[r²SCAN] Ca5Sn2 (space group Cccm): interstitial electron count per f.u. = 0.86
[r2SCAN+rVV10] Bi2Se3/GeSe heterobilayer (remark: unreliable, as it has next to no gap): adhesion energy = 17.58 meV/Å², interlayer spacing = 3.248 Å, interfacial dipole = 0.088 eV
[r²SCAN] hexagonal ZrSi2 (space group P6222): formation energy per atom = -0.49 eV/atom; vs lab value: ZrSi2 (orthorhombic, Cmcm): formation enthalpy -159.4 kJ/mol (298 K)
[r²SCAN] stillwellite-type BaBPO5, V(O)⁰ defect, Wyckoff position 6c at (0.14, 0.57, 0.3), O-rich limit: formation energy = 4.65 eV
[r²SCAN] monoclinic Ba3CuIn2 (space group C2/c): intraband plasma frequency = 1.81 eV, root-mean-square Fermi velocity = 2.58 ×10⁵ m/s, interconnect figure of merit ρλ = 41.4 ×10⁻¹⁶ Ω m², lowest free-carrier plasma energy = 1.21 eV, ωp,max = 2.41 eV, resistivity scaling figure of merit ρλ for the best axis = 25.0 ×10⁻¹⁶ Ω m²
[r2SCAN+rVV10] hexagonal Ti3Cr2Ge3 (space group P63/mcm): formation energy per atom = -0.50 eV/atom
[r2SCAN+SOC] BaTiTeO6 (space group P312), electrons: (S²σ/τ)_max at T = 300 K = 5.7 ×10¹⁰ W/(m K² s), (S²σ/τ)_max at T = 600 K = 14 ×10¹⁰ W/(m K² s), (S²σ/τ)_max at T = 900 K = 21 ×10¹⁰ W/(m K² s)
[r²SCAN] tetragonal LaTa2Al4 (space group I4/mmm): elastic stiffness constant C11 = 206 GPa, elastic stiffness constant C12 = 84.3 GPa, elastic stiffness constant C13 = 61.4 GPa, elastic stiffness constant C33 = 229 GPa, elastic stiffness constant C44 = 62.0 GPa, elastic stiffness constant C66 = 104 GPa
[mTASK] double perovskite Sr2CoNbO6 (space group Fm-3m), La(Sr) defect, 1/8 substitution (remark: doubtful: the cells may be in different spin or electronic states, so their differences needn't come from the stated change): computed width of the largest electronic gap close to EF = 0.801 eV, computed energy separation between the highest filled and lowest empty states = 0.000 eV
[r²SCAN] rock-salt ZrN (space group Fm-3m), dilute Se solute (remark: it replaces N): ΔH_sol at saturation = 3.66 eV, volume change = 15.9 Å³ per solute atom, binding energy Eb of the most strongly bound adjacent solute–vacancy pair = 1.61 eV
[GGA-PBEsol] monoclinic La2Pd4Pt3AuAg2 (space group Pm): electronic density of states near the Fermi level (within about 0.4 eV) = 0.598 states/eV per atom, G_VRH = 56.63 GPa, Young's modulus (Voigt–Reuss–Hill average) = 151.1 GPa, max. Γ phonon freq. (computed cell) = 262.9 cm⁻¹, mixing energy relative to LaPd2Pt2Ag and LaPd2Au2Ag in the Imm2 structure = 2.916 meV per atom, Poisson's ratio from the Hill-averaged bulk and shear moduli = 0.334
[r2SCAN with HSE06 band edges] tetragonal ordered Sn0.5Ge0.5O2 (space group I41md), V(Sn) defect, optimal growth conditions for forming the defect: E_f(q = +3, EF = E_VBM) = 5.29 eV, E_f(q = +1, EF = E_VBM) = 6.67 eV, E_f(q = 0, EF = E_VBM) = 8.04 eV, E_f(q = -1, EF = E_VBM) = 10.21 eV
[r²SCAN] tetragonal Sr2IrSnN (space group P4/mmm): average Bader charge of Sr = 1.37 e, average Bader charge of Ir = -0.26 e, average Bader charge of Sn = -1.20 e, average Bader charge of N = -1.29 e
[r²SCAN] Ba2Pd6ZnBi (space group C2/m): computed fundamental gap including spin–orbit effects = 0.00 eV
[r²SCAN] stannite Cu2MnSnSe4 (space group I-42m), at 300 K: phonon frequency below which 50% of the heat is carried for a grain size of 100 nm = 40 cm⁻¹, phonon frequency below which 90% of the heat is carried for a grain size of 100 nm = 92 cm⁻¹
[r2SCAN+U+rVV10] rhombohedral CsCo2AsBr8 (space group R-3): density-of-states mass of conduction electrons = 14 m_e, effective density of states in the conduction band at 300 K = 1.3e+21 per cm³, energy separation to the next conduction band of the same spin = 0.13 eV, hole effective mass mh* = 8.5 m_e, valence band DOS mass = 12 m_e, hole effective density of states (Nv) at 300 K = 1e+21 per cm³